formula	space group	system	method	remark	result
double perovskite strontium aluminum niobate	-	-	DFT-r2SCAN	-	volume 11.8 Å³/atom
RbHCl2	R-3m	-	r2SCAN+rVV10	-	energy above hull 63 meV/atom; cohesive energy 2.89 eV/atom; density 1.93 g/cm³
La2SnS5	No. 55	Sb replacing Sn (SbSn)	r2SCAN with HSE06 band edges	-	zero phonon line (hole capture at charge 0) 0.40 eV; relaxation energy (hole capture at charge 0) 0.27 eV; mean phonon energy (hole capture at charge 0) 24 meV; lower bound on the Huang Rhys factor (hole capture at charge 0) 11.1; classical barrier to nonradiative capture (hole capture at charge 0) 0.02 eV
BaCuGa	No. 187	constrained to the BaPdGa lattice	DFT-PBEsol	without LO-TO splitting	highest zone-center phonon 161 cm-1
Pa2Ni3ZnGe4	No. 115	Ni 2p photoelectron line, reference: NiAl, in space group 221	DFT-r2SCAN	-	binding energy from the Fermi level 852.96 eV; binding energy shift 0.16 eV; initial state part of the shift 0.27 eV; screening part of the shift -0.11 eV
Na8Li(CN2)3(N3)3	No. 160	-	DFT-r2SCAN	-	electronic permittivity 2.50; lowest optical vibration 63 cm⁻¹; highest vibration at Γ, with the longitudinal shift 2144 cm⁻¹; polar coupling factor 1/ε∞ − 1/ε0 0.233
GaSb(110) [F-43m]/CuAlTe2(110) [I-42d] heterointerface	-	-	DFT-HSE06	-	valence offset (film less substrate) 0.66 eV
K3MnBr5	No. 140	-	r2SCAN+U+rVV10	-	electron density of states mass 1.1 m_e; effective density of conduction states at 300 K 2.8e+19 per cm³; distance to the next conduction band of its spin 0.07 eV; hole mass 4.0 m_e; hole density of states mass 2.9 m_e; effective density of valence states at 300 K 1.3e+20 per cm³